With r2SCAN, we obtain for Ti6Ni17Ge7 in I4mm a conventional cell volume of 734.4 Å³ and a number of atoms in the cell of 60.

With LDA, we obtain for B3AlAs4 in Amm2 a conventional cell volume (Z = 2) of 247.7 Å³ and a volume per atom of 15.48 Å³.

Calculations on (H3O)Hg(HF)F3 in P-3m1 with r²SCAN+rVV10 yield a conventional cell volume of 234.0 Å³ and a number of atoms in the cell of 20.

With r2SCAN, we obtain for rhombohedral Cu2La9S8 in R-3m a conventional cell volume (hexagonal axes) of 1419 Å³ and a number of formula units Z of 3.

Calculations on rhombohedral SnPb in R-3m with MACE-MPA-0 (machine-learned potential) yield a conventional cell volume (hexagonal axes, 6 atoms) of 179.1 Å³.

Calculations on calcite calcium carbonate with LDA yield a conventional cell volume (hexagonal axes, 30 atoms) of 348.3 Å³.

Calculations on tetragonal CuPd6As in I4/mmm with r2SCAN yield a conventional cell volume of 232.0 Å³ and a number of formula units Z of 2.

Calculations on rhombohedral antimony trisulfide in R-3m with PBE+D3(BJ) yield a conventional cell volume (hexagonal axes, Z = 3) of 353.9 Å³ and a volume per atom of 23.59 Å³.

Calculations on monoclinic MoPbCa2O6 in P2_1 with r2SCAN yield a conventional cell volume (20 atoms) of 269.4 Å³.

With LDA, we obtain for orthorhombic GaIn2As3 in Imm2 a conventional cell volume of 308.8 Å³ and a number of formula units Z of 2.

Calculations on monoclinic ordered Zr0.5Ti0.5S2 in P2/m with LDA yield a conventional cell volume of 114.4 Å³, a number of atoms in the cell of 6 and a volume per atom of 19.07 Å³.

With LDA, we obtain for trigonal Zn3HgPb2O6 in P3m1 a conventional cell volume of 176.4 Å³ and a number of formula units Z of 1.

Calculations on tetragonal MnVH4 in P4/mmm with r2SCAN yield a conventional cell volume (Z = 1) of 40.38 Å³.

With PET-OMat-S (machine-learned potential), we obtain for monoclinic Sc2YN3 in C2/c a conventional cell volume of 303.1 Å³, a number of formula units Z of 4 and a volume per atom of 12.63 Å³.

Calculations on tetragonal Al4Cu3Co in P4/mmm with MACE-MPA-0 (machine-learned potential) yield a conventional cell volume of 101.5 Å³ and a number of formula units Z of 1.

With r2SCAN, we obtain for triclinic Li4PTe in P-1 a conventional cell volume (Z = 2) of 238.3 Å³.